First-principles data

[r²SCAN] trigonal Sn2PbSi [P3m1, no. 156], at 4.5 GPa: relative volume variation = -7.974 %
[B3LYP] LiYbW2O8 [P2/c]: calculated electronic band gap = 4.0 eV
[r2SCAN with HSE06 band edges] monoclinic PdSO4 [C2/c, no. 15], Pd self-interstitial: E_ZPL (hole capture, initial charge 0) = 1.84 eV, lattice reorganization energy λ (h⁺ capture, initial q = 0) = 0.89 eV, mean phonon energy ħω for hole capture at q = 0 = 45 meV, ΔE_b (classical, nonradiative hole capture, q = 0) = 0.25 eV, luminescence band maximum for radiative capture of a hole by the defect with charge 0 = 0.95 eV, emission FWHM at 300 K for hole capture in charge state 0 = 0.56 eV
[r²SCAN] Ba6IrF [R-3]: calculated electronic band gap = 0.0 eV